Computed values

## Cd2MgCaSe4 [P2/m, No. 10]
WC results
electron effective mass: 0.22 m_e

## carbon dioxide [Pa-3, No. 205], uniaxial strain ∥ [110]: +3%
HSE06+D3 results
electron effective mass: 0.71 m_e

## orthorhombic dilithium iron tetrachloride [Imma, No. 74]
r²SCAN+U results
electron effective mass: 19.00 m_e

## ZrSi3C4 [Amm2]
GFN1-xTB (tight binding) results
electron effective mass: 1.75 m_e